Simulation summary

YB₁₂ (yttrium dodecaboride) (No. 225) by isotropic Eliashberg theory in r2SCAN -> superconducting critical temperature T_c from the isotropic Eliashberg equations 0.0 K; vs experimental value: superconducting temperature = 4.7 K